First-principles data

Formula; Symmetry; Theory; Volume [Å³/atom]
Mo6Ta2Nb; P-31m; LAK; 17.1
NpSc2MnO8; Cmmm; r2SCAN; 11.8